RbNiSbF6 [No. 143] by r²SCAN+U => modulus of the nickel nuclear quadrupole coupling e²Qq/h 2.47 MHz, highest-frequency Ni NQR line 1.24 MHz, Vzz(Sb) -17.9 ×10²¹ V/m², EFG asymmetry parameter η at the Sb site 0.00, modulus of the antimony nuclear quadrupole coupling e²Qq/h 235 MHz, highest-frequency Sb NQR line 70.4 MHz
Co2NiRh5 [No. 139] by r2SCAN meta-GGA => modulus of the nickel nuclear quadrupole coupling e²Qq/h 3.51 MHz, highest-frequency Ni NQR line 1.75 MHz
MgPdPt2 [No. 123] by r2SCAN meta-GGA => modulus of the palladium nuclear quadrupole coupling e²Qq/h 52.6 MHz, highest-frequency Pd NQR line 15.8 MHz
V2IrPd [No. 123] by r2SCAN meta-GGA => modulus of the palladium nuclear quadrupole coupling e²Qq/h 37.8 MHz, highest-frequency Pd NQR line 11.3 MHz
Sc2RuInC [No. 123] by r2SCAN meta-GGA => modulus of the ruthenium nuclear quadrupole coupling e²Qq/h 204 MHz, highest-frequency Ru NQR line 61.1 MHz, Vzz(In) -9.07 ×10²¹ V/m², EFG asymmetry parameter η at the In site 0.00, modulus of the indium nuclear quadrupole coupling e²Qq/h 169 MHz, highest-frequency In NQR line 28.2 MHz
LiThF5 [No. 88] by r2SCAN meta-GGA => modulus of the thorium nuclear quadrupole coupling e²Qq/h 1604 MHz, highest-frequency Th NQR line 435 MHz
Ti3TaZn [No. 12] by r2SCAN meta-GGA => modulus of the zinc nuclear quadrupole coupling e²Qq/h 5.75 MHz, highest-frequency Zn NQR line 1.58 MHz
Sr2PdH6 [I4/mmm] by r2SCAN meta-GGA => modulus of the palladium nuclear quadrupole coupling e²Qq/h 157 MHz, highest-frequency Pd NQR line 47.1 MHz
Zr3NiPt2ZnGa2 [No. 38] by r2SCAN meta-GGA => modulus of the zinc nuclear quadrupole coupling e²Qq/h 4.53 MHz, highest-frequency Zn NQR line 1.21 MHz, Vzz(Ga) -2.76 ×10²¹ V/m², EFG asymmetry parameter η at the Ga site 0.55, modulus of the gallium nuclear quadrupole coupling e²Qq/h 11.4 MHz, highest-frequency Ga NQR line 5.98 MHz
Bi-2223 (Sr2Ca2Bi2Cu3O10) by r²SCAN+U => modulus of the calcium nuclear quadrupole coupling e²Qq/h 1.78 MHz, highest-frequency Ca NQR line 0.381 MHz, Vzz(Bi) -94.5 ×10²¹ V/m², EFG asymmetry parameter η at the Bi site 0.00, modulus of the bismuth nuclear quadrupole coupling e²Qq/h 965 MHz, highest-frequency Bi NQR line 161 MHz
MgNiPt2 [I4/mmm] by r2SCAN meta-GGA => modulus of the nickel nuclear quadrupole coupling e²Qq/h 31.3 MHz, highest-frequency Ni NQR line 15.7 MHz
KMgCrF6 [No. 163] by r²SCAN+U => modulus of the magnesium nuclear quadrupole coupling e²Qq/h 2.87 MHz, highest-frequency Mg NQR line 0.860 MHz, Vzz(Cr) 0.75 ×10²¹ V/m², EFG asymmetry parameter η at the Cr site 0.00, modulus of the chromium nuclear quadrupole coupling e²Qq/h 2.72 MHz, highest-frequency Cr NQR line 1.36 MHz
TaRuP [No. 62] by r2SCAN meta-GGA => modulus of the ruthenium nuclear quadrupole coupling e²Qq/h 16.7 MHz, highest-frequency Ru NQR line 4.67 MHz, Vzz(P) 1.03 ×10²¹ V/m², EFG asymmetry parameter η at the P site 0.37
Ti2MnIr2AgAl2 [No. 115] by r2SCAN meta-GGA => modulus of the aluminum nuclear quadrupole coupling e²Qq/h 2.04 MHz, highest-frequency Al NQR line 0.599 MHz
ScZrNi2Sn2 [No. 160] by r2SCAN meta-GGA => modulus of the zirconium nuclear quadrupole coupling e²Qq/h 1.40 MHz, highest-frequency Zr NQR line 0.419 MHz
Ta2Co3Ge [No. 194] by r2SCAN meta-GGA => modulus of the cobalt nuclear quadrupole coupling e²Qq/h 13.9 MHz, highest-frequency Co NQR line 2.87 MHz, Vzz(Ge) -4.65 ×10²¹ V/m², EFG asymmetry parameter η at the Ge site 0.00, modulus of the germanium nuclear quadrupole coupling e²Qq/h 22.0 MHz, highest-frequency Ge NQR line 3.67 MHz
SrCu2Zn [No. 166] by r2SCAN meta-GGA => modulus of the copper nuclear quadrupole coupling e²Qq/h 32.9 MHz, highest-frequency Cu NQR line 16.4 MHz, Vzz(Zn) 8.21 ×10²¹ V/m², EFG asymmetry parameter η at the Zn site 0.00, modulus of the zinc nuclear quadrupole coupling e²Qq/h 24.2 MHz, highest-frequency Zn NQR line 7.27 MHz
LaScIrO6 [No. 163] by r2SCAN meta-GGA => modulus of the scandium nuclear quadrupole coupling e²Qq/h 8.75 MHz, highest-frequency Sc NQR line 1.87 MHz, Vzz(O) 7.54 ×10²¹ V/m², EFG asymmetry parameter η at the O site 0.12, modulus of the oxygen nuclear quadrupole coupling e²Qq/h 4.67 MHz, highest-frequency O NQR line 1.40 MHz
ordered Sc7Hf0.5Zr0.5 [No. 38] by r2SCAN meta-GGA => modulus of the zirconium nuclear quadrupole coupling e²Qq/h 20.6 MHz, highest-frequency Zr NQR line 5.76 MHz
KMoO(PO4)Cl [No. 129] by r²SCAN+U => modulus of the molybdenum nuclear quadrupole coupling e²Qq/h 4.55 MHz, highest-frequency Mo NQR line 1.37 MHz, Vzz(P) 0.81 ×10²¹ V/m², EFG asymmetry parameter η at the P site 0.01, Vzz(Cl) 3.48 ×10²¹ V/m², EFG asymmetry parameter η at the Cl site 0.00
Hf3Mo2Zn [No. 65] by r2SCAN meta-GGA => modulus of the zinc nuclear quadrupole coupling e²Qq/h 4.55 MHz, highest-frequency Zn NQR line 1.30 MHz
Cs3La3UTe8 [No. 166] by r²SCAN+rVV10 => modulus of the lanthanum nuclear quadrupole coupling e²Qq/h 15.2 MHz, highest-frequency La NQR line 3.26 MHz
NbCuSi [No. 129] by r2SCAN meta-GGA => modulus of the copper nuclear quadrupole coupling e²Qq/h 1.79 MHz, highest-frequency Cu NQR line 0.895 MHz, Vzz(Si) 0.32 ×10²¹ V/m², EFG asymmetry parameter η at the Si site 0.00
Rh2NiGe [Fmmm] by r2SCAN meta-GGA => modulus of the germanium nuclear quadrupole coupling e²Qq/h 5.79 MHz, highest-frequency Ge NQR line 0.952 MHz
Gd3In5O12 [No. 230] by r2SCAN meta-GGA => modulus of the oxygen nuclear quadrupole coupling e²Qq/h 2.93 MHz, highest-frequency O NQR line 0.817 MHz
Mg2Zn3Ga4 [No. 69] by r2SCAN meta-GGA => modulus of the gallium nuclear quadrupole coupling e²Qq/h 11.4 MHz, highest-frequency Ga NQR line 6.20 MHz
YCuZnGa2 [I-4m2] by r2SCAN meta-GGA => modulus of the gallium nuclear quadrupole coupling e²Qq/h 8.53 MHz, highest-frequency Ga NQR line 4.33 MHz
C6H8Cl2N4S2 [No. 14] by r²SCAN+rVV10 => modulus of the chlorine nuclear quadrupole coupling e²Qq/h 4.36 MHz, highest-frequency Cl NQR line 2.26 MHz
CoPd8Zn2 [C2/m] by r2SCAN meta-GGA => modulus of the zinc nuclear quadrupole coupling e²Qq/h 5.08 MHz, highest-frequency Zn NQR line 1.52 MHz
TaMn2Pt9 [P4/mmm] by r2SCAN meta-GGA => modulus of the manganese nuclear quadrupole coupling e²Qq/h 3.46 MHz, highest-frequency Mn NQR line 1.04 MHz
La6Bi2SbSe3 [No. 12] by r²SCAN+rVV10 => modulus of the antimony nuclear quadrupole coupling e²Qq/h 24.1 MHz, highest-frequency Sb NQR line 7.18 MHz
BaCe2MnS5 [No. 140] by r2SCAN meta-GGA => modulus of the manganese nuclear quadrupole coupling e²Qq/h 28.6 MHz, highest-frequency Mn NQR line 8.56 MHz